Simulation summary

We ran r2SCAN on TaMo4Si3 (space group I4/mcm) and found that its avg. Im ε_inter for λ from 800 to 2500 nm is 52. When Rh2IrPt (space group Pmmm) is calculated with r2SCAN, the avg. Im ε_inter for λ from 800 to 2500 nm is 105. We ran r2SCAN on LaFeNi2 (space group R-3m) and found that its avg. Im ε_inter for λ from 800 to 2500 nm is 41.